First-principles data

Crystal, Space group, Method, Result
AsMg3Sb, Pmm2, PBEsol, unit-cell volume 133.5 Å³; number of atoms in the cell 5
Bi2GeTe4, I-4m2, PBEsol, cell volume (Z = 2) 451.5 Å³